Simulation summary

SiO$_2$(amorphous)/HfO$_2$(largely crystalline) with a layer of 75% Sn–25% Ag mixed oxide / DFT-r2SCAN (remark: a learned potential made the glass) / ΔVt: -0.268 V / thickness increase: 2.583 Å / (E − E$_{crystalline}$ oxide) per cation: 0.588 eV
SiO$_2$(amorphous)/HfO$_2$(largely crystalline) with a layer of 75% Ag–25% C mixed oxide / DFT-r2SCAN (remark: a learned potential made the glass) / ΔVt: -0.906 V / thickness increase: 2.365 Å / (E − E$_{crystalline}$ oxide) per cation: -0.076 eV
stack with a mixed oxide of aluminum (50%) and lanthanum (50%) between amorphous SiO$_2$ and amorphous HfO$_2$ / DFT-r2SCAN (remark: a learned potential made the glass) / ΔVt: -0.405 V / thickness increase: 2.48 Å / (E − E$_{crystalline}$ oxide) per cation: -0.115 eV
amorphous-SiO$_2$/mostly crystalline HfO$_2$ interface with an oxide layer of Ho at a dose of 3.6×10¹⁴ cations per cm² / DFT-r2SCAN (remark: a learned potential made the glass; this method failed its lab check) / ΔVt: -0.063 V / thickness increase: 1.286 Å / (E − E$_{crystalline}$ oxide) per cation: -0.138 eV
SiO$_2$(amorphous)/HfO$_2$(largely crystalline) with a layer of 75% Ba–25% Ti mixed oxide / DFT-r2SCAN (remark: a learned potential made the glass) / ΔVt: -1.033 V / thickness increase: 2.960 Å / (E − E$_{crystalline}$ oxide) per cation: -1.237 eV